SevenNet-0 (machine-learned potential) run on Fe₄TiMg [F-43m] finished: ΔE_f = -0.19 eV per atom
r2SCAN+U run on CrFe₄LaSr₄O₁₅ [Cm] finished: ΔE_f = -2.44 eV per atom
r2SCANh run on Mg₃Ca₂SrLiNa₂Sb₂PTe₃ [Cm] finished: ΔE_f = -1.19 eV per atom
r2SCAN+rVV10 run on Ag₂K₂Br₅ [P4/mmm] finished: ΔE_f = -1.06 eV per atom
rVV10 run on 1T-ZrS2 [P-3m1] finished: ΔE_f = -1.61 eV per atom; vs measured: formation enthalpy = -135.3 kcal/mol (298 K)
r2SCAN+U run on NbMnO₄ [Cc] finished: ΔE_f = -2.56 eV per atom
r2SCAN run on NaAmS2 [R-3m] finished: ΔE_f = -1.84 eV per atom
HSEsol run on Mo₈Ba₂₄O₄₇S [P1] finished: ΔE_f = -2.65 eV per atom
revPBE+D3 run on tetragonal ZrO₂ finished: ΔE_f = -3.36 eV per atom; vs measured: ZrO2 (α, P21/c): formation enthalpy = -1097.5 kJ/mol (298 K)
r2SCAN run on BiIn₅Mg₂ [Pbam] finished: ΔE_f = -0.04 eV per atom
LDA run on Cu9InSn2 [P-6m2] (remark: doubtful: it includes the strain energy of another functional's geometry) finished: ΔE_f = 0.30 eV per atom
r2SCAN+rVV10 run on CdSe [I432] finished: ΔE_f = -0.48 eV per atom; vs measured: CdSe (wurtzite, P63mc): formation enthalpy = -34.6 kcal/mol, or -0.75 eV/atom (298 K)
r2SCAN run on PtK₂S₂ [Immm] finished: ΔE_f = -1.12 eV per atom
LAK run on Ni2GeO4 [Fd-3m] (remark: doubtful: it includes the strain energy of another functional's geometry) finished: ΔE_f = -1.72 eV per atom
r2SCAN+rVV10 run on SnS [I4/m] finished: ΔE_f = -0.41 eV per atom; vs measured: SnS (Pnma): formation enthalpy = -100 kJ/mol, or -0.5182 eV/atom (298 K)
SevenNet-0 (machine-learned potential) run on SnNiPdZr [F-43m] finished: ΔE_f = -0.59 eV per atom